Computed values

With r²SCAN, we obtain for DyFe6Ga6 in Immm a Bader volume averaged over Dy sites of 15.4 Å^3, a Bader volume averaged over Fe sites of 12.7 Å^3 and a Bader volume averaged over Ga sites of 15.4 Å^3.

Calculations on Gd3Ni19B10 in C2/m with r²SCAN yield a Bader volume averaged over Gd sites of 14.8 Å^3, a Bader volume averaged over Ni sites of 10.7 Å^3 and a Bader volume averaged over B sites of 7.9 Å^3.

With r²SCAN, we obtain for VFeBeGa in F-43m a Bader volume averaged over V sites of 10.8 Å^3, a Bader volume averaged over Fe sites of 13.9 Å^3, a Bader volume averaged over Be sites of 4.2 Å^3 and a Bader volume averaged over Ga sites of 16.0 Å^3.

Calculations on CsKWS4 in P21/m with r2SCAN+rVV10 yield a Bader volume averaged over Cs sites of 36.9 Å^3, a Bader volume averaged over K sites of 21.2 Å^3, a Bader volume averaged over W sites of 15.1 Å^3 and a Bader volume averaged over S sites of 34.7 Å^3.

Calculations on Rh4ZnIn3 in P4/mmm with r²SCAN yield a Bader volume averaged over Rh sites of 17.6 Å^3, a Bader volume averaged over Zn sites of 11.2 Å^3 and a Bader volume averaged over In sites of 14.6 Å^3.

With r²SCAN, we obtain for BaAu5In2 in Immm a Bader volume averaged over Ba sites of 26.2 Å^3, a Bader volume averaged over Au sites of 24.5 Å^3 and a Bader volume averaged over In sites of 19.7 Å^3.

With r²SCAN, we obtain for La2MoO6 in C2/c a Bader volume averaged over La sites of 18.3 Å^3, a Bader volume averaged over Mo sites of 9.6 Å^3 and a Bader volume averaged over O sites of 14.5 Å^3.

With r²SCAN, we obtain for Y4AsSe3 in Cmmm a Bader volume averaged over Y sites of 16.1 Å^3, a Bader volume averaged over As sites of 32.8 Å^3 and a Bader volume averaged over Se sites of 32.1 Å^3.

Calculations on ScHfRh2 in Fm-3m with r²SCAN yield a Bader volume averaged over Sc sites of 10.0 Å^3, a Bader volume averaged over Hf sites of 13.5 Å^3 and a Bader volume averaged over Rh sites of 22.1 Å^3.

Calculations on Ca4CuAu in C2/c with r²SCAN yield a Bader volume averaged over Ca sites of 19.1 Å^3, a Bader volume averaged over Cu sites of 44.9 Å^3 and a Bader volume averaged over Au sites of 56.4 Å^3.

With r²SCAN, we obtain for KNbS2 in P6_3/mmc a Bader volume averaged over K sites of 19.0 Å^3, a Bader volume averaged over Nb sites of 14.0 Å^3 and a Bader volume averaged over S sites of 23.9 Å^3.

Calculations on K3NaNp2Se6 in C2/m with r2SCAN+rVV10 yield a Bader volume averaged over K sites of 21.6 Å^3, a Bader volume averaged over Na sites of 9.8 Å^3, a Bader volume averaged over Np sites of 20.5 Å^3 and a Bader volume averaged over Se sites of 39.3 Å^3.

Calculations on Zr2Cr4Ga3N3 in C2/c with r²SCAN yield a Bader volume averaged over Zr sites of 13.6 Å^3, a Bader volume averaged over Cr sites of 10.1 Å^3, a Bader volume averaged over Ga sites of 17.1 Å^3 and a Bader volume averaged over N sites of 10.2 Å^3.

With r²SCAN, we obtain for Ir2InGa in P4/mmm a Bader volume averaged over Ir sites of 18.8 Å^3, a Bader volume averaged over In sites of 14.0 Å^3 and a Bader volume averaged over Ga sites of 9.7 Å^3.

Calculations on BaIn2As2 in R-3m with r2SCAN+rVV10 yield a Bader volume averaged over Ba sites of 27.4 Å^3, a Bader volume averaged over In sites of 27.1 Å^3 and a Bader volume averaged over As sites of 33.8 Å^3.

With r2SCAN+rVV10, we obtain for C7H5CuN5O3 in P-1 a Bader volume averaged over Cu sites of 11.0 Å^3, a Bader volume averaged over C sites of 8.1 Å^3, a Bader volume averaged over O sites of 16.6 Å^3, a Bader volume averaged over N sites of 15.9 Å^3 and a Bader volume averaged over H sites of 4.0 Å^3.